DFT results

monoclinic Ga₄Al₄P₇Sb (space group Pm, No. 6) / GFN1-xTB (tight binding) / volume of the unit cell 360.5 Å³ / number of formula units Z 1